DFT results

With GGA-PBEsol, we obtain for FeTa2O6 in C2/m a polycrystalline shear modulus in the Voigt-Reuss-Hill approximation of 52.17 GPa, a Young's modulus (Voigt–Reuss–Hill average) of 136.9 GPa, a largest on-site spin moment of 3.371 Bohr magnetons, a ν_VRH of 0.312, a vL (polycrystal) of 4.942 km/s and an aggregate shear-wave velocity VS of 2.585 km/s. In experiments on FeTa2O6 (P42/mnm), the ordered moment is 4.08 μB (for Fe).

With r2SCAN with HSE06 band edges, we obtain for Sn-site Al (AlSn) in monoclinic Sn(SO3)2 (tin(IV) sulfite) in P2_1/c, no. 14 (in the growth that favours it most) (remark: further charges may be stable) a formation energy at the VBM for charge state -1 of 3.16 eV.

With r²SCAN, we obtain for triclinic Pd13Al2 in P-1, no. 2 a per-atom electron population of the occupied Pd(4d) states of 9.3, a centroid of the occupied Pd 4d PDOS (EF = 0) of -2.60 eV, a per-atom electron population of the occupied Al(3p) states of 1.9 and a centroid of the occupied Al 3p PDOS (EF = 0) of -3.87 eV.

Calculations on tetragonal LaSeS in I4/mmm, no. 139 with r²SCAN yield an optical reflectivity R at 450 nm of 16 %, an optical reflectivity R at 550 nm of 29 %, an optical reflectivity R at 633 nm of 54 % and an optical reflectivity R at 650 nm of 56 %.

With r2SCAN+SOC, we obtain for HfTi3Pd2 in P4mm a DOS near EF (about ±0.2 eV) of 0.620 states/eV per atom.

Calculations on triclinic CuIn2PuO8 in P-1, no. 2 with r2SCAN+U yield an In quadrupolar coupling constant CQ (absolute value) of 136 MHz and a highest-frequency In NQR line of 20.9 MHz.

With r2SCAN with HSE06 band edges, we obtain for Sm-site Zr (ZrSm) in triclinic samarium borate (site 2i at 0.44 0.22 0.81, in the growth that favours it most) a formation energy with the Fermi level at midgap of 0.28 eV.

Calculations on tetragonal La12ZnAl3 in P4/mmm, no. 123 with r²SCAN yield a real part of the dielectric constant at a wavelength of 633 nm of -16 and an optical dielectric constant (imaginary part, 633 nm) of 30.